Computed values

Task: estimate the r²SCAN+rVV10 result for tetragonal Ag2 Ge1 Te4 Zn1 (I-4).
Answer: unit cell volume 479.4 Å³ and number of atoms in the cell 16